Simulation summary

| compound | space group | case | method | longest Ni bond length in the first coordination shell [angstrom] |
|---|---|---|---|---|
| VNi5 | C2/m | +0.5% uniaxial deformation along [001] | DFT (r2SCAN) | 2.504 |